First-principles data

We ran DFT-r2SCAN on Rb3Sr2PuO6 in C2/m, no. 12 and found that its net spin moment is 0.00 μB per atom. We ran AM05 on Co2PtNi in I4/mmm and found that its net spin moment is 1.15 μB per atom. When Sn3Sb4 in R-3m is calculated with r2SCAN+rVV10, the N(EF) with SOC is 0.31 per eV per atom. We ran DFT-r2SCAN on Sr2Pt5Ge3 in Ibam, no. 72 and found that its ρ × λ (worst axis) is 43.6 ×10⁻¹⁶ Ω m². When RbCr2PaO8 in C2/m, no. 12 is calculated with DFT-r2SCAN, the magnitude of the Cr spin magnetic moment with spin-orbit coupling is 0.70 Bohr magnetons and the total spin mag. moment incl. SO coupling is 2.00 μB per formula unit. We ran DFT-r2SCAN on AuCrSe4 in P2/m, no. 10 and found that its formation enthalpy is -0.41 eV/atom. We ran r2SCAN+rVV10 shifted to the HSE06 gap on Tl2TcI4Cl2 in C2/m, no. 12 and found that its calculated absorption onset energy minus bandgap is 0.39 eV, its direct optical absorption onset E_onset at 10 μm⁻¹ is 2.22 eV, its direct absorption coefficient at 589 nm is 3.7 per μm and its limiting efficiency of a 0.5-micrometre-thick solar cell based on the direct absorption spectrum is 20.3 %. When Sr6Bi3Sb in P2_1/c, no. 14 is calculated with r2SCAN+rVV10 shifted to the HSE06 gap, the calculated absorption onset energy minus bandgap is 0.17 eV, the direct optical absorption onset E_onset at 10 μm⁻¹ is 1.80 eV, the direct absorption coefficient at 589 nm is 21 per μm and the limiting efficiency of a 0.5-micrometre-thick solar cell based on the direct absorption spectrum is 25.2 %. We ran PBEsol+DMFT on an YPd2Sn(10-10) slab in P6_3/mmc, no. 194 (3.9 Å slab) and found that its largest long-lived d-shell local moment in the paramagnetic state is 0.012 Bohr magnetons, its maximum equal-time d-shell moment is 0.688 Bohr magnetons and its mass enhancement factor is 1.013. When ThZrF8 in P2_1/c, no. 14 is calculated with DFT-HSE06, the calculated bandgap energy is 8.25 eV. When Zr4NbC5 in I4/mmm is calculated with DFT-r2SCAN, the ε1 at 633 nm is 7.1 and the optical dielectric constant (imaginary part, 633 nm) is 15. We ran DFT-r2SCAN on La2Cu2O2SeS in P4mm, no. 99 and found that its S NQCC (absolute value) is 4.19 MHz and its frequency of the uppermost S NQR line is 2.10 MHz. We ran r2SCAN+rVV10 shifted to the HSE06 gap on BaSbTe3 in P2_12_12_1, no. 19 and found that its refractive index in the long-wavelength limit is 4.26, its ε_inf is 18.1, its RI at 589 nm is 3.75, its optical birefringence (λ → ∞) is 1.191, its Δn(589 nm) is 0.416 and its direct optical absorption onset E_onset at 1 μm⁻¹ is 0.98 eV. We ran r2SCAN+rVV10 on R-3 CaSnO3(01-12) on Fd-3m Si(110) and found that its work of separation is 1.85 J m⁻², its closest atomic contact across the interface is 1.62 Å and its interface dipole is -2.12 eV. When GeO2(110) (P4_2/mnm) deposited on AgAlO2(10-10) (P6_3/mmc) is calculated with r2SCAN+rVV10 with HSE06 band edges, the valence band offset of GeO2 with respect to AgAlO2 is -2.87 eV and the conduction band offset of GeO2 with respect to AgAlO2 is -2.00 eV. When SrGa2S4 in I422 is calculated with DFT-r2SCAN, the V/N is 23.8 Å3/atom. We ran r2SCAN + spin-orbit coupling on Ba2Zn3As2O2 in I4/mmm, no. 139 (remark: The undoped crystal's own electrons and holes change the coefficient by 10 μV/K or more up to 10¹⁸ per cm³ at 600 K and up to 10¹⁹ at 900 K, and the second set's often at heavier doping and lower temperature too. Those values, of which some even have their sign reversed, hang on the gap, and on giving electrons and holes the same relaxation time. r2SCAN usually makes a gap too narrow. HSE06 gives these bands a gap of 0.96 eV) and found that its intrinsic conductivity per unit relaxation time (σ/τ) at T = 300 K is 3.4e-05 ×10¹⁸ per Ω m s, its intrinsic conductivity per unit relaxation time (σ/τ) at T = 600 K is 0.022 ×10¹⁸ per Ω m s and its intrinsic conductivity per unit relaxation time (σ/τ) at T = 900 K is 0.26 ×10¹⁸ per Ω m s. When Sr5AuZn4 in P4/mmm, no. 123 is calculated with DFT-r2SCAN (remark: metallic, and in good metals electrons carry most of the heat), the ratio of bulk to shear moduli (K/G) is 1.68, the longitudinal speed of sound is 3.28 km/s, the transverse elastic wave velocity vt is 1.89 km/s, the average elastic wave velocity vm is 2.10 km/s, the θ_Debye is 204 K and the theoretical minimum κL is 0.42 W m-1 K-1. We ran r2SCAN+rVV10 on BiCu3O4 in I4/mmm and found that its net spin moment is 0.00 μB per atom. When n-type conduction in CaIn2P2 in R-3m, no. 166 is calculated with r2SCAN + spin-orbit coupling (remark: The undoped crystal's own electrons and holes change the coefficient by 10 μV/K or more up to 10¹⁸ per cm³ at 900 K, and the second set's often at heavier doping and lower temperature too. Those values hang on the gap, and on giving electrons and holes the same relaxation time. r2SCAN usually makes a gap too narrow. HSE06 gives these bands a gap of 1.12 eV), the maximum power factor divided by relaxation time at 300 K with a Seebeck coefficient magnitude of at least 100 μV/K is 6.6 ×10¹⁰ W/(m K² s). When Fe6RhPt in P4/mmm, no. 123 is calculated with DFT-r2SCAN, the DOS at the Fermi level is 0.51 per eV per atom. We ran DFT-HSE06 on AgNiTc2O8 in C2/m and found that its calculated Eg (one spin channel) is 3.13 eV. We ran r2SCAN+rVV10 on SrGa2I6 in R3, no. 146 and found that its mean Bader charge on strontium atoms is 1.55 e, its mean Bader charge on gallium atoms is 0.74 e and its mean Bader charge on iodine atoms is -0.51 e. When Ba2CdZnAs2F2 in P-4m2 is calculated with DFT-r2SCAN, the closest Ba–F contact distance is 2.64 Å, the closest Cd–As contact distance is 2.69 Å and the closest Zn–As contact distance is 2.69 Å.